r2SCAN+rVV10 gives the (100) surface of Ba2CaIn2P4 (space group C2/m) (ending in P over In, from the bulk band edges) a surface electron affinity of 4.07 eV.
DFT-HSE06 predicts that the (001) surface of SrTaF7 (space group P21/m) (ending in half a plane of F over half a plane of F and TaF2, from the bulk band edges) has a surface electron affinity of 3.48 eV.
r2SCAN+rVV10 predicts that the (001) facet of AsInS3 (space group Pnma) (outermost layer S, subsurface As, from the bulk band edges) has a surface electron affinity of 5.19 eV.
DFT-HSE06 gives the (116) facet of AgIn2SbTe2 (space group I-4m2) (outermost layer AgIn2SbTe2, subsurface AgIn2SbTe2, from the bulk band edges) a surface electron affinity of 4.64 eV.
r2SCAN+U gives the (001) facet of NiO5Ti2 (space group Cmcm) (outermost layer O, subsurface TiO, from the bulk band edges) a surface electron affinity of 3.84 eV.
DFT-r2SCAN predicts that the (11-23) surface of YSc3(BO3)4 (space group R32) (ending in O over half a plane of B, Y, O (out of 3 O), O, O, half a plane of Sc, B, O, 2 O, half a plane of O and Sc, from the bulk band edges) has a surface electron affinity of 2.01 eV.
DFT-PBEsol gives the (010) surface of Cs2PbBrI3 (space group Immm) (9.3 Å film) a surface electron affinity of 3.22 eV.
DFT-HSE06 predicts that the (100) facet of C2H10AlB5N2O10 (space group Pc) (outermost layer O, subsurface BO, from the bulk band edges) has a surface electron affinity of 2.36 eV.
r2SCAN+U gives the (001) facet of β-BaO14P4V2 (outermost layer O, subsurface PO, from the bulk band edges) a surface electron affinity of 6.28 eV.
DFT-r2SCAN predicts that the (100) facet of monoclinic CaGe2O5 (outermost layer O, subsurface O and CaGe2O, from the bulk band edges) has a surface electron affinity of 3.73 eV.
DFT-PBEsol predicts that the (100) facet of Se5Te (space group C2) (thickness t = 10.5 Å) has a surface electron affinity of 4.98 eV.
PBEsol+D3 gives a two-dimensional crystal of BiIn2SbTe6 (space group Pm) (number of layers: 1) (remark: doubtful) a surface electron affinity of 4.51 eV.
DFT-HSE06 predicts that the (110) facet of O6ScY3 (space group Cmc21) (outermost layer O, subsurface YO, from the bulk band edges) has a surface electron affinity of 0.70 eV.
DFT-HSE06 predicts that the (111) facet of Heusler Ru2SnTi (outermost layer a half layer of Ti, subsurface Ru, from the bulk band edges) has a surface electron affinity of 2.26 eV.
DFT-r2SCAN predicts that the (010) facet of AgNbRb2S4 (space group Fddd) (thickness t = 13.5 Å) has a surface electron affinity of 3.09 eV.
DFT-HSE06 predicts that the (02-21) facet of BaGe7P12 (space group R-3) (outermost layer a half layer of Ge, subsurface P, from the bulk band edges) has a surface electron affinity of 3.55 eV.